Hf1 S4 Sc2 (Cmmm) by rVV10 -> cell volume V (Z = 2) 280.5 Å³
Ga3 Li1 Na2 S3 Se3 (P31c) by DFT (PBE) -> cell volume V (24 atoms) 481.8 Å³, volume per atom 20.07 Å³
Hf3 Mo1 N4 (I4/mmm) by HSE12s -> cell volume V (Z = 2) 178.7 Å³
LaNi₂B₂C (lanthanum nickel borocarbide) (I4/mmm) by DFT (PBEsol) -> cell volume V (12 atoms) 136.6 Å³, volume per atom 11.38 Å³
Cl1 F1 O2 Sb2 (Pc) by r2SCAN+rVV10 -> cell volume V (12 atoms) 238.8 Å³, volume per atom 19.90 Å³
Br6 K1 Tc1 (R3̄) by DFT (r2SCAN) -> cell volume V (hexagonal axes) 774.0 Å³, number of atoms in the cell 24
Cr2 N4 Nb1 W4 Zr1 (I4mm) by SevenNet-0 (machine-learned potential) -> cell volume V 282.3 Å³, number of atoms in the cell 24, volume per atom 11.76 Å³
Nb1 O6 Rb1 W1 (Imma) by MACE-MPA-0+D3(BJ) (machine-learned potential) -> cell volume V (Z = 4) 570.1 Å³, volume per atom 15.84 Å³
Ce1 Ru2 Si2 (I4/mmm) by DFT (PBE) -> cell volume V 171.6 Å³, number of formula units Z 2
Au (Im-3m) by EAM (force field) -> cell volume V (2 atoms) 33.41 Å³
C1 Sc3 Zn1 (Pm3̄m) by DFT (PBEsol) -> cell volume V (Z = 1) 88.80 Å³
LiZnSeH (R-3m) by DFT (r2SCAN) -> cell volume V (hexagonal axes) 385.2 Å³, number of atoms in the cell 24
Ca2 Li3 O6 Sb1 (C2/m) by DFT (r2SCAN) -> cell volume V (Z = 2) 278.2 Å³
Pt2Ag3 (R-3m) by DFT (r2SCAN) -> cell volume V (hexagonal axes) 242.7 Å³, number of atoms in the cell 15
Pt2PdNiSi4 (Pm) by MACE-MPA-0 (machine-learned potential) -> cell volume V (8 atoms) 114.9 Å³
GaAlO3 (R-3) by PET-OMAD-S+D3(BJ) (machine-learned potential) -> cell volume V (hexagonal axes, 30 atoms) 270.0 Å³
Hf1 Lu2 Mg1 O6 (P2₁/c) by r2SCANh -> cell volume V 234.4 Å³, number of formula units Z 2
Ni1 Pd1 Si4 (R3̄m) by TPSS -> cell volume V (hexagonal axes, 18 atoms) 262.7 Å³
Au8 Ni1 Pt1 (P4/m) by vdW-DF -> cell volume V 179.2 Å³, number of formula units Z 1
Al2 Ca1 Si2 (P3̄m1) by DFT (r2SCAN) -> cell volume V 105.0 Å³, number of atoms in the cell 5
Y2Co2In (Immm) by DFT (PBEsol) -> cell volume V (Z = 2) 190.8 Å³
Ag2TeS (Cmc21) by DFT (PBEsol) -> cell volume V 377.5 Å³, number of formula units Z 4
Au5 Ga1 Pd2 (Pbam) by DFT (r2SCAN) -> cell volume V 265.6 Å³, number of atoms in the cell 16
Mg1 Sc1 Te2 (P3̄m1) by DFT (r2SCAN) -> cell volume V (4 atoms) 104.0 Å³
Ba2 Ce1 Mn1 O5 (P2₁/c) by r2SCAN+U -> cell volume V 630.4 Å³, number of formula units Z 4, volume per atom 17.51 Å³
Mn2 S1 Se1 (P3m1) by SevenNet-0 (machine-learned potential) (remark: not the ground state) -> cell volume V 97.72 Å³, number of formula units Z 1, volume per atom 24.43 Å³
Ag1 Cu4 Ta1 (F4̄3m) by hybrid DFT (HSE06) -> cell volume V 322.6 Å³, number of formula units Z 4, volume per atom 13.44 Å³
As5 Ge2 Si5 (P2/m) by r2SCAN0 -> cell volume V (Z = 4) 1173 Å³
C₁₆H₄₈Ge₄In₂P₂ (P1̄) by HSE06+D3 -> cell volume V 748.6 Å³, number of atoms in the cell 72, volume per atom 10.40 Å³
Li4 Nb3 O12 Ta1 (R3) by hybrid DFT (HSE06) -> cell volume V (hexagonal axes) 631.2 Å³, number of formula units Z 3, volume per atom 10.52 Å³
Au5Ag (P-62m) by DFT (PBEsol) -> cell volume V 101.8 Å³, number of atoms in the cell 6
Dy2 Ge2 Ni2 Si1 (Cmcm) by DFT (PBE) -> cell volume V 482.7 Å³, number of formula units Z 4